ordered VGa₀.₂₅Al₀.₇₅ (C2/m) by r²SCAN -> cohesive energy 4.34 eV/atom, states at Fermi level 0.36 per eV per atom, unenhanced Sommerfeld coefficient 1.70 mJ/(mol K²), density 5.10 g/cm³